Computed values

MnAgPO₄(010) (space group P-1, no. 2), outermost layer Ag, subsurface O (out of AgO), Ag (out of AgO) and PO / r²SCAN+U / theoretical E_gap at the surface: 2.04 eV
Ca2Fe3O8 (space group P-1), (-111) surface, ending in O over O and O / r²SCAN+U / theoretical E_gap at the surface: 1.00 eV
Cs2Mn(SO4)2·6H2O (space group P21/c), (010) surface, ending in O over OH / r²SCAN+U / theoretical E_gap at the surface: 4.20 eV
AlCa₃P₃(100) (space group Pnma, no. 62), outermost layer P, subsurface Ca / r2SCAN meta-GGA / theoretical E_gap at the surface: 1.20 eV